Calculated properties

Within DFT (r2SCAN), PdNbTaTi (space group F-43m) is found to have a Pd 4d electron count per atom (filled states) of 9.1 and a centre of gravity of the occupied Pd 4d states with respect to the Fermi energy of -4.24 eV.